DFT results

crystal; symmetry; functional; result
Nb4O5; P42/nmc; r²SCAN; unit cell volume (Z = 2) 213.5 Å³
ordered Zr0.5Hf0.5Si; P21/m, monoclinic; r²SCAN; "cell volume 138.3 Å³; number of atoms in the cell 8"
HfSn2S5Se; Cm, monoclinic; rev-vdW-DF2; "volume of the conventional unit cell 423.5 Å³; number of formula units Z 2"
In3AlN2P2; Amm2; r²SCAN; "unit-cell volume 300.0 Å³; number of formula units Z 2"